At the r²SCAN level, orthorhombic YRhSi<sub>3</sub> [Cmmm] shows a nearest-neighbour Si–Si distance of 2.33 Å, a closest Rh–Si contact distance of 2.34 Å and a closest Y–Si contact distance of 3.04 Å.
According to r²SCAN, tetragonal MnCo<sub>2</sub>Al<sub>3</sub> [P4/mmm] has a vibrational Helmholtz free energy at 50 K of 50 meV/atom, a vibrational Helmholtz free energy at 100 K of 49 meV/atom, a vibrational Helmholtz free energy at 200 K of 40 meV/atom, a vibrational Helmholtz free energy at 298 K of 22 meV/atom, a vibrational Helmholtz free energy at 600 K of -74 meV/atom and a vibrational Helmholtz free energy at 1000 K of -258 meV/atom.
According to r²SCAN, rhombohedral Ca<sub>2</sub>Mg<sub>2</sub>Zn [R-3m] has an unscreened Drude plasma energy of 4.95 eV, a lowest bare plasma energy over all polarisations of 4.15 eV, an energy of the lowest plasmon mode of 9.85 eV, a LSPR quality factor −ε′/ε″ (λ = 633 nm) of 1.2, a solar absorptance of an opaque sample of 25 % and a T<sub>vis</sub> of a 10 nm film of 39 %.
At the r²SCAN level, hexagonal LaSeF (lanthanum fluoride selenide) [P-6m2] (600 K) shows a cubic anharmonicity of the forces at classical thermal amplitudes as a percentage of the harmonic term of 21, a percentage of the inverse lifetime of heat-carrying phonons due to four-phonon collisions of 19 and a wave-like tunneling share of κ<sub>L</sub> in percent of 3.
According to r²SCAN, orthorhombic Ba<sub>3</sub>Mg<sub>9</sub>Zn<sub>2</sub> [Immm] has an unscreened Drude plasma energy of 3.14 eV, a lowest bare plasma energy over all polarisations of 2.98 eV, an energy of the lowest plasmon mode of 9.32 eV, a LSPR quality factor −ε′/ε″ (λ = 633 nm) of 0.87, a solar absorptance of an opaque sample of 31 % and a T<sub>vis</sub> of a 10 nm film of 33 %.
According to HSE06, monoclinic VO<sub>2</sub> (vanadium dioxide) [C2/c] has a largest absolute integrated magnetization in any V atomic sphere of 1.51 μB.
At the r2SCAN + SOC level, orthorhombic TiV<sub>5</sub>Cr<sub>6</sub> [Immm] shows a Ti orbital moment for magnetization along the c axis of -0.007 μB and a Ti orbital moment for magnetization along the b axis of -0.007 μB.
According to r²SCAN, TaSi2 on Si(001), with segregated F has an interfacial energy of 0.99 J/m2.
At the r2SCAN+rVV10 level, amorphous Zn62W20Ge18 oxide (remark: a learned potential made the glass) shows a harmonic lattice specific heat C<sub>V</sub> at 100 K of 0.201 J/g·K, a harmonic lattice specific heat C<sub>V</sub> at 150 K of 0.282 J/g·K, a harmonic lattice specific heat C<sub>V</sub> at 200 K of 0.342 J/g·K, a harmonic lattice specific heat C<sub>V</sub> at 250 K of 0.387 J/g·K, a harmonic lattice specific heat C<sub>V</sub> at room temperature of 0.421 J/g·K and a harmonic lattice specific heat C<sub>V</sub> at 400 K of 0.467 J/g·K.
According to r²SCAN, AuCu4Dy (110) [F-43m, no. 216] (terminated by a half layer of Cu over DyCu2Au) has a Cu surface-atom displacement along the outward normal, referenced to the slab center of -0.17 Å.
According to r²SCAN, tetragonal SrPdGe<sub>2</sub>Si [I4mm] has a reflectance at a wavelength of 450 nm of 48 %, a reflectance at a wavelength of 550 nm of 47 %, a reflectance at a wavelength of 633 nm of 49 % and a reflectance at a wavelength of 650 nm of 50 %.
According to r²SCAN, PdF2 [P3121] has a m<sub>e</sub>* (DOS) of 6.9 m₀, an electron effective density of states (Nc) at room temperature of 4.5e+20 cm⁻³, an E<sub>CB2</sub> − E<sub>CB1</sub> of 0.74 eV, a hole eff. mass of 4.9 m₀, a hole density-of-states effective mass of 9.6 m₀ and a valence-band effective DOS at room temperature of 7.4e+20 cm⁻³.
According to r2SCAN + SOC, holes in Nb2Co2InSb [I-42d] (remark: The undoped crystal's own electrons and holes change the coefficient by 10 μV/K or more up to 10¹⁹ per cm³ at 900 K, and the second set's often at heavier doping and lower temperature too. Those values hang on the gap, and on giving electrons and holes the same relaxation time. HSE06 gives these bands a gap of 0.89 eV) has a thermopower at room temperature for a doping level of 1e+18 cm⁻³ of 424 uV/K, a thermopower at room temperature for a doping level of 1e+19 cm⁻³ of 237 uV/K, a thermopower at room temperature for a doping level of 1e+20 cm⁻³ of 109 uV/K and a thermopower at room temperature for a doping level of 1e+21 cm⁻³ of 54 uV/K.
According to r²SCAN, orthorhombic Eu<sub>3</sub>Ga<sub>5</sub> [Cmcm] has a Eu 5d projected DOS at the Fermi level (states/eV per Eu atom) of 0.30, a Eu 4f projected DOS at the Fermi level (states/eV per Eu atom) of 0.72, a Ga 4s projected DOS at the Fermi level (states/eV per Ga atom) of 0.020 and a Ga 4p projected DOS at the Fermi level (states/eV per Ga atom) of 0.21.
At the r2SCAN+rVV10 level, As<sub>2</sub>Te<sub>3</sub>(100)/FeSe<sub>2</sub>(001) shows an ideal work of separation of 0.527 J/m2, a shortest interatomic distance across the interface of 2.26 Å and an interface dipole Δ of -0.432 eV.
At the r2SCAN+rVV10 level, amorphous Al55Hf45 oxynitride with 42% N (remark: a learned potential made the glass) shows an average Born effective charge of Al of 2.84 e, an average Born effective charge of Hf of 4.61 e, an average Born effective charge of N of -2.85 e and an average Born effective charge of O of -2.35 e.